Computed values

Within PBEsol+D3(BJ), ZnGeSb2 (R3m, no. 160) is found to have a formation energy from the elements of 0.13 eV/atom. Cd2ZnTe2Se (Cmc21) was studied in HSE06 + SOC, where its intrinsic Seebeck coefficient along the a axis at 900 K equals -587 μV/K, its intrinsic Seebeck coefficient along the b axis at 900 K equals -628 μV/K and its Seebeck coefficient along c at zero doping and T = 900 K equals -705 μV/K. ThVO4 (P21/c, no. 14) was studied in HSE06, where its cell volume per atom equals 13.0 Å³/atom. Within PET-MAD-S 1.6 (machine-learned potential), FrCs4HBr4 (I4/m, no. 87) (+3% uniaxial strain along [100]) is found to have a lowest optical phonon frequency at Γ (imaginary shown as negative) of -29.30 cm^-1.